First-principles data

When RaLiF3 (P4/nmm) is calculated with r2SCAN0, the unit cell volume is 146.4 Å³, the number of formula units Z is 2 and the volume per atom is 14.64 Å³.
When PbAu2Sb2 (C2/m) is calculated with PET-OMAD-S (machine-learned potential), the cell volume (Z = 2) is 245.5 Å³.